[DFT-r2SCAN] Sc2Fe3Ga4 (Fmmm, orthorhombic): energy above hull = 61 meV/atom, cohesive energy = 4.08 eV/atom, states at Fermi level = 0.53 per eV per atom, unenhanced Sommerfeld coefficient = 11.16 mJ/(mol K²), density = 6.43 g/cm³
[DFT-r2SCAN] Y2CoSi2 (C2/m, monoclinic): energy above hull = 18 meV/atom, cohesive energy = 5.23 eV/atom, states at Fermi level = 0.53 per eV per atom, unenhanced Sommerfeld coefficient = 6.20 mJ/(mol K²), density = 5.15 g/cm³
[PBEsol+DMFT] PtNi5 (P-6m2, hexagonal), biaxial ε_∥ = +0.75%, (0001) plane: electronic heat capacity coefficient γ = 150.84 mJ/(mol K²)
[DFT-r2SCAN] platinum manganese (MnPt) (P4/mmm, tetragonal): isochoric heat capacity (50 K) = 14.8 J/(mol K), isochoric heat capacity (100 K) = 33.0 J/(mol K), isochoric heat capacity (200 K) = 44.4 J/(mol K), isochoric heat capacity (298 K) = 47.4 J/(mol K), isochoric heat capacity (600 K) = 49.2 J/(mol K), isochoric heat capacity (1000 K) = 49.6 J/(mol K)
[DFT-r2SCAN] NiTa3S6 (P6_322, hexagonal): energy above hull = 0.0 meV/atom, cohesive energy = 5.78 eV/atom, states at Fermi level = 0.25 per eV per atom, unenhanced Sommerfeld coefficient = 5.9 mJ/(mol K²), density = 7.61 g/cm³, formation energy with spin-orbit coupling = -1.146 eV/atom
[PBEsol+DMFT at 600 K with a fixed double counting] Ti6NbRh5 (Immm): magnetic ions' share of the states at the poorer edge of the gap by DMFT, taken as 0 if there is no gap or a wide band sets it = 0.00 %, electronic heat capacity coefficient by DMFT = 20.6 mJ/(mol K²)
[PBEsol+DMFT] Co2AgS4 (Fd-3m, cubic): electronic heat capacity coefficient γ = 11.669 mJ/(mol K²)
[r²SCAN+U] lanthanum chromium borate (LaCr3(BO3)4) (R32, rhombohedral): vibrational entropy (50 K) = 12 J/(mol K), vibrational entropy (100 K) = 54 J/(mol K), vibrational entropy (200 K) = 166 J/(mol K), vibrational entropy (298 K) = 274 J/(mol K), vibrational entropy (600 K) = 530 J/(mol K), vibrational entropy (1000 K) = 758 J/(mol K)
[DFT-r2SCAN] ordered ScSb0.75As0.25 (Cmmm, orthorhombic): energy above hull = 25 meV/atom, cohesive energy = 4.54 eV/atom, states at Fermi level = 0.14 per eV per atom, unenhanced Sommerfeld coefficient = 0.68 mJ/(mol K²), density = 5.32 g/cm³, formation energy with spin-orbit coupling = -1.215 eV/atom
[r²SCAN+U] Cs2VO(P2O7) (Pnma, orthorhombic): isochoric heat capacity (50 K) = 77 J/(mol K), isochoric heat capacity (100 K) = 124 J/(mol K), isochoric heat capacity (200 K) = 186 J/(mol K), isochoric heat capacity (298 K) = 225 J/(mol K), isochoric heat capacity (600 K) = 285 J/(mol K), isochoric heat capacity (1000 K) = 308 J/(mol K)
[DFT-r2SCAN] Nb3Ni4Ge4 (Immm, orthorhombic): energy above hull = 77 meV/atom, cohesive energy = 5.26 eV/atom, states at Fermi level = 0.83 per eV per atom, unenhanced Sommerfeld coefficient = 21.4 mJ/(mol K²), density = 8.66 g/cm³
[DFT-r2SCAN] CrAu3 (I4/mmm): energy above hull = 5 meV/atom, cohesive energy = 3.53 eV/atom, states at Fermi level = 0.19 per eV per atom, unenhanced Sommerfeld coefficient = 1.80 mJ/(mol K²), density = 15.71 g/cm³, formation energy with spin-orbit coupling = -0.099 eV/atom
[DFT-r2SCAN] CaYSbO (P4/nmm, tetragonal): energy above hull = 75 meV/atom, cohesive energy = 5.20 eV/atom, states at Fermi level = 0.10 per eV per atom, unenhanced Sommerfeld coefficient = 0.92 mJ/(mol K²), density = 4.92 g/cm³, formation energy with spin-orbit coupling = -2.299 eV/atom
[DFT-r2SCAN] Ba5AgSi2 (I4/mcm, tetragonal): energy above hull = 51 meV/atom, cohesive energy = 3.15 eV/atom, states at Fermi level = 0.66 per eV per atom, unenhanced Sommerfeld coefficient = 12.32 mJ/(mol K²), density = 4.47 g/cm³
[DFT-r2SCAN] CrTiVSe4 (Cm, monoclinic): vibrational entropy (50 K) = 16.8 J/(mol K), vibrational entropy (100 K) = 67.2 J/(mol K), vibrational entropy (200 K) = 157.5 J/(mol K), vibrational entropy (298 K) = 220.5 J/(mol K), vibrational entropy (600 K) = 338.1 J/(mol K), vibrational entropy (1000 K) = 426.3 J/(mol K)
[DFT-r2SCAN] Cu2AuGe4 (C2/m, monoclinic): energy above hull = 158 meV/atom, cohesive energy = 3.68 eV/atom, states at Fermi level = 0.36 per eV per atom, unenhanced Sommerfeld coefficient = 5.95 mJ/(mol K²), density = 8.53 g/cm³, formation energy with spin-orbit coupling = 0.133 eV/atom
[DFT-r2SCAN] W3Co20B6 (Fm-3m, cubic): energy above hull = 60 meV/atom, cohesive energy = 5.48 eV/atom, states at Fermi level = 0.78 per eV per atom, unenhanced Sommerfeld coefficient = 53.7 mJ/(mol K²), density = 10.49 g/cm³, formation energy with spin-orbit coupling = -0.111 eV/atom
[DFT-r2SCAN] YNi4 (C2/m, monoclinic): energy above hull = 19 meV/atom, cohesive energy = 4.85 eV/atom, states at Fermi level = 0.79 per eV per atom, unenhanced Sommerfeld coefficient = 9.30 mJ/(mol K²), density = 7.95 g/cm³
[PBEsol+DMFT] MnAl4 (Im-3m, cubic), in the MnGa4 lattice: electronic heat capacity coefficient γ = 12.805 mJ/(mol K²)
[DFT-r2SCAN] PtSn crystal: volume change on forming from the elements = -5.33 %, heat of formation = -129.20 kJ/mol, energy above competing phases = -24.80 kJ/mol, Young's modulus = 132.800 GPa, bulk modulus = 145.3 GPa, shear modulus = 49.3 GPa
[DFT-r2SCAN] BaIrIn (C2/m, monoclinic): energy above hull = 83 meV/atom, cohesive energy = 4.28 eV/atom, states at Fermi level = 0.57 per eV per atom, unenhanced Sommerfeld coefficient = 4.05 mJ/(mol K²), density = 8.47 g/cm³, formation energy with spin-orbit coupling = -0.422 eV/atom
[DFT-r2SCAN] NiNbON (P4/nmm, tetragonal): energy above hull = 659 meV/atom, cohesive energy = 5.51 eV/atom, states at Fermi level = 0.36 per eV per atom, unenhanced Sommerfeld coefficient = 3.40 mJ/(mol K²), density = 8.03 g/cm³
[DFT-r2SCAN] Ba2Ag3Ga4Sn (P-4m2): energy above hull = 70 meV/atom, cohesive energy = 3.09 eV/atom, states at Fermi level = 0.47 per eV per atom, unenhanced Sommerfeld coefficient = 11.1 mJ/(mol K²), density = 6.90 g/cm³, formation energy with spin-orbit coupling = -0.361 eV/atom
[DFT-r2SCAN] shandite-type Pd3Tl2S2: vibrational entropy (50 K) = 58.1 J/(mol K), vibrational entropy (100 K) = 129.5 J/(mol K), vibrational entropy (200 K) = 227.5 J/(mol K), vibrational entropy (298 K) = 291.2 J/(mol K), vibrational entropy (600 K) = 410.2 J/(mol K), vibrational entropy (1000 K) = 498.4 J/(mol K)